LiLuScTaO6 in No. 6 | r²SCAN, harmonic | high-to-low edge ratio of the lowest-lying vibrational band gap at the r2SCAN level (1 if no gap opens): 1.01 | r2SCAN-calculated energy of zero-point motion: 67.7 meV/atom | r²SCAN-calculated S_vib at 298 K: 186 J/(mol K)
RbCaAu2As2 in No. 164 | r²SCAN, harmonic | high-to-low edge ratio of the lowest-lying vibrational band gap at the r2SCAN level (1 if no gap opens): 1.2 | r2SCAN-calculated energy of zero-point motion: 19.8 meV/atom | r²SCAN-calculated S_vib at 298 K: 275.4 J/(mol K)